Simulation summary

Compound  Space group  System  Functional  Remark  Result
PrNiZn  No. 189  (Ni_Zn + Zn_Ni) defect complex, charge: 0  DFT-r2SCAN  -  energy to exchange two nearby atoms 0.65 eV
Pt3Co3Al2  No. 47  -  DFT-HSE06  -  magnetic moment 0.69 μB per atom
PdTeO3  No. 11  -  r2SCAN+rVV10  -  formation energy -0.85 eV per atom
pavonite (AgBi3S5)  -  -  r2SCAN shifted to the HSE06 gap  -  theoretical onset above band gap 0.57 eV; onset of direct absorption at 10 per μm 2.17 eV; direct absorption at 589 nm 8.3 per μm; efficiency of an ideal solar cell 0.5 μm thick by direct absorption 22.6 %
V4InC2P  No. 187  -  DFT-r2SCAN  -  electrons per atom (filled shells, C 2p) 3.3; band centre from the Fermi level (filled shells, C 2p) -4.60 eV; electrons per atom (filled shells, P 3p) 3.6; band centre from the Fermi level (filled shells, P 3p) -4.54 eV
TiFeIrSn  No. 216  -  DFT-r2SCAN  -  plasma frequency 2.98 eV; rms Fermi velocity 3.99 ×10⁵ m/s; resistivity times mean free path 22.4 ×10⁻¹⁶ Ω m²
Dy4Sb3  No. 220  -  r2SCAN+rVV10  -  states at the Fermi level per eV per atom of its element (Dy 5d) 1.34; states at the Fermi level per eV per atom of its element (Sb 5s) 0.009; states at the Fermi level per eV per atom of its element (Sb 5p) 0.15
BiPtScO6  No. 102  -  DFT-r2SCAN  -  rms displacement along one axis at 298 K (Bi) 0.058 Å; rms displacement along one axis at 298 K (Pt) 0.049 Å; rms displacement along one axis at 298 K (Sc) 0.067 Å; rms displacement along one axis at 298 K (O) 0.085 Å
BaCa2F6  C2/m  at 300 K  DFT-r2SCAN  -  median free path (heat carriers) 8.8 nm; median speed (heat carriers) 2.4 km/s; median lifetime (heat carriers) 3.5 ps
Ti2VZn  P4/mmm  -  DFT-r2SCAN  -  mean interband ε2 from 800 to 2500 nm 34
Ag8TeF6  No. 148  -  DFT-r2SCAN  -  density 7.679 g/cm³; mean distance to the nearest neighbour 2.298 Å; lattice constant a 8.526 Å; lattice constant c 11.38 Å; mean distance from the Te site to its 6 nearest neighbours 2.825 Å
zinc monoxide  -  diffusion of interstitial arsenic, triply positive  DFT-HSE06  In r2SCAN a form with the displaced host atom further from the guest, or the host further rearranged, lies up to 0.4 eV below the lowest compact form  migration barrier (within the (0 0 1) plane) 1.05 eV